Compound & Symmetry & Functional & Unit cell volume [Å³] & Number of formula units Z \\
\hline
HfZr3O8 & P-4m2 & PET-MAD-S 1.6 (machine-learned potential) & 135.1 & 1 \\